Nb2RuSi2 [P4/mbm] by r²SCAN => interband ε2 (0.5 eV) 24, interband ε2 (0.75 eV) 44, interband ε2 (1 eV) 29, interband ε2 (1.25 eV) 23, interband ε2 (1.5 eV) 23, interband ε2 (2 eV) 25
HfZrO4 [Pc], Al on Hf's site next to Ta on Hf's site, an ordered alloy by HSE (remark: the host may rearrange around Al_Hf–Ta_Hf(+2); shallow levels aren't counted) => highest stable charge 2 e
CuSnF6 [No. 15], 119Sn nuclear gamma resonance (NGR) spectrum by r²SCAN => isomer shift against CaSnO3 or SnO2 (Sn) -0.28 mm/s, quadrupole splitting (Sn) -0.64 mm/s, field gradient Vzz (Sn) 7.60 ×10²¹ V/m², field gradient's asymmetry (Sn) 0.35
Sr3Au2Ga4 [No. 12] by r²SCAN => colour CIELAB (L*) 82, colour CIELAB (a*) -2, colour CIELAB (b*) 13, colour CIELAB (C*) 13
cubic magnesium selenide (100) on a trigonal tin diselenide (0001) substrate by r2SCAN+rVV10 with HSE06 band edges => valence offset (film less substrate) 0.82 eV, conduction offset (film less substrate) 2.08 eV
NbPd9Au2 [P4/mmm] by r²SCAN => field gradient Vzz (Nb) -1.19 ×10²¹ V/m², field gradient's asymmetry (Nb) 0.00, quadrupole coupling size (Nb) 9.20 MHz, highest NQR line (Nb) 1.53 MHz
LiAgC2 [No. 187], (0001) biaxial strain, ε = -1.5% by MN15-L => mean electron effective mass 0.34 m_e
SrPtAgGe2 [I-4m2] by r²SCAN => volume 20.6 Å³/atom